Q: What does r²SCAN give for fluorite-type LuH2 (Fm-3m)?
A: The ħΩ_p is 5.3 eV, the Fermi-surface rms of the electron group velocity is 0.78 ×10⁶ m/s, the electron–phonon coupling-weighted log-average phonon energy ħω_log is 25 meV, the α²F(ω)/ω-weighted RMS phonon energy is 70 meV, the product λ⟨ω²⟩ of electron-phonon coupling strength and mean-square phonon energy is 1600 meV² and the median phonon energy weighted by α²F(ω)/ω is 15 meV.

Task: estimate the r²SCAN result for AuSmSb2 (P4/nmm, No. 129).
Answer: plasma frequency along the a axis 5.7 eV and c-axis plasma frequency 2.5 eV

Task: estimate the r²SCAN result for RuPrGe (P4/nmm, No. 129).
Answer: ħΩ_p 3.3 eV, Fermi-surface rms of the electron group velocity 0.35 ×10⁶ m/s, N(EF) for both spins 0.73 per eV per atom, λe-ph 0.50, transport e-ph coupling strength (λtr) 0.56 and phonon energy at 50% of the integrated transport EPC strength λtr 12 meV

Q: What does r²SCAN give for Nb2Se (C2/m, No. 12)?
A: The ħΩ_p is 2.5 eV, the Fermi-surface rms of the electron group velocity is 0.29 ×10⁶ m/s, the N(EF) for both spins is 0.52 per eV per atom, the λe-ph is 0.61, the transport e-ph coupling strength (λtr) is 0.60 and the phonon energy at 50% of the integrated transport EPC strength λtr is 18 meV.

Q: What does r²SCAN give for HfPtAl (P-62m)?
A: The ħΩ_p is 3.5 eV, the Fermi-surface rms of the electron group velocity is 0.34 ×10⁶ m/s, the electron–phonon coupling-weighted log-average phonon energy ħω_log is 12 meV, the α²F(ω)/ω-weighted RMS phonon energy is 16 meV, the product λ⟨ω²⟩ of electron-phonon coupling strength and mean-square phonon energy is 180 meV² and the median phonon energy weighted by α²F(ω)/ω is 12 meV.

Task: estimate the r²SCAN result for LaCuGe2 (Cmcm).
Answer: plasma frequency along the a axis 4.1 eV, plasma frequency along the b axis 2.5 eV and c-axis plasma frequency 3.9 eV

Q: What does GGA-PBEsol give for Mn2Co3Ge (P-3m1)?
A: The Drude plasma energy ħω_p in the majority-spin channel is 2.8 eV, the majority-spin DOS at EF is 0.42 per eV per atom, the majority-spin electron–phonon coupling constant λ is 0.21 and the electron–phonon transport coupling constant λtr for majority-spin carriers is 0.21.

Task: estimate the PBEsol + SOC result for Hf2ZrC2 (R-3m).
Answer: ħΩ_p 3.3 eV, Fermi-surface rms of the electron group velocity 0.41 ×10⁶ m/s, electron–phonon coupling-weighted log-average phonon energy ħω_log 20 meV, α²F(ω)/ω-weighted RMS phonon energy 38 meV, product λ⟨ω²⟩ of electron-phonon coupling strength and mean-square phonon energy 310 meV² and median phonon energy weighted by α²F(ω)/ω 18 meV

Task: estimate the r²SCAN result for TiAsTe (Immm).
Answer: ħΩ_p 1.6 eV, Fermi-surface rms of the electron group velocity 0.43 ×10⁶ m/s, N(EF) for both spins 0.10 per eV per atom, λe-ph 0.11, transport e-ph coupling strength (λtr) 0.11 and phonon energy at 50% of the integrated transport EPC strength λtr 25 meV

Task: estimate the r²SCAN result for HfRuIrIn (F-43m).
Answer: ħΩ_p 1.6 eV, Fermi-surface rms of the electron group velocity 0.39 ×10⁶ m/s, N(EF) for both spins 0.10 per eV per atom, λe-ph 0.03, transport e-ph coupling strength (λtr) 0.04 and phonon energy at 50% of the integrated transport EPC strength λtr 18 meV

Task: estimate the r²SCAN result for CuNiSr2Sb2 (P-6m2, No. 187).
Answer: ħΩ_p 3.1 eV, Fermi-surface rms of the electron group velocity 0.47 ×10⁶ m/s, electron–phonon coupling-weighted log-average phonon energy ħω_log 13 meV, α²F(ω)/ω-weighted RMS phonon energy 16 meV, product λ⟨ω²⟩ of electron-phonon coupling strength and mean-square phonon energy 49 meV² and median phonon energy weighted by α²F(ω)/ω 13 meV

Task: estimate the r²SCAN result for PdMgY (P-62m, No. 189).
Answer: plasma frequency along the a axis 2.8 eV and c-axis plasma frequency 4.2 eV

Task: estimate the GGA-PBEsol result for TbMgCo4 (F-43m).
Answer: Drude plasma energy ħω_p in the majority-spin channel 2.4 eV, majority-spin DOS at EF 0.12 per eV per atom, majority-spin electron–phonon coupling constant λ 0.10, electron–phonon transport coupling constant λtr for majority-spin carriers 0.11, ħω_p (minority spin) 2.5 eV and minority-spin density of states at the Fermi level 1.48 per eV per atom

Task: estimate the PBEsol + SOC result for Bi3CuZr5 (P6_3/mcm, No. 193).
Answer: ħΩ_p 2.7 eV, Fermi-surface rms of the electron group velocity 0.35 ×10⁶ m/s, N(EF) for both spins 0.49 per eV per atom, λe-ph 0.30, transport e-ph coupling strength (λtr) 0.34 and phonon energy at 50% of the integrated transport EPC strength λtr 13 meV

Q: What does r²SCAN give for Zn2AuRh (P4/mmm, No. 123)?
A: The ħΩ_p is 4.8 eV, the Fermi-surface rms of the electron group velocity is 0.86 ×10⁶ m/s, the electron–phonon coupling-weighted log-average phonon energy ħω_log is 13 meV, the α²F(ω)/ω-weighted RMS phonon energy is 15 meV, the product λ⟨ω²⟩ of electron-phonon coupling strength and mean-square phonon energy is 36 meV² and the median phonon energy weighted by α²F(ω)/ω is 13 meV.

Task: estimate the PBEsol + SOC result for SnAuMg2La (I4mm, No. 107).
Answer: ħΩ_p 3.2 eV, Fermi-surface rms of the electron group velocity 0.47 ×10⁶ m/s, N(EF) for both spins 0.43 per eV per atom, λe-ph 0.32, transport e-ph coupling strength (λtr) 0.29 and phonon energy at 50% of the integrated transport EPC strength λtr 8.2 meV

Q: What does r²SCAN give for AgRuMg4La2 (Amm2, No. 38)?
A: The plasma frequency along the a axis is 3.0 eV, the plasma frequency along the b axis is 3.8 eV and the c-axis plasma frequency is 2.2 eV.

Q: What does r²SCAN give for Y2Ni3PdGe4 (P-4m2)?
A: The ħΩ_p is 4.8 eV, the Fermi-surface rms of the electron group velocity is 0.52 ×10⁶ m/s, the N(EF) for both spins is 0.53 per eV per atom, the λe-ph is 0.44, the transport e-ph coupling strength (λtr) is 0.47 and the phonon energy at 50% of the integrated transport EPC strength λtr is 15 meV.

Q: What does r²SCAN give for In11Sr3 (Immm, No. 71)?
A: The ħΩ_p is 4.3 eV, the Fermi-surface rms of the electron group velocity is 0.75 ×10⁶ m/s, the electron–phonon coupling-weighted log-average phonon energy ħω_log is 7.0 meV, the α²F(ω)/ω-weighted RMS phonon energy is 9.1 meV, the product λ⟨ω²⟩ of electron-phonon coupling strength and mean-square phonon energy is 48 meV² and the median phonon energy weighted by α²F(ω)/ω is 6.9 meV.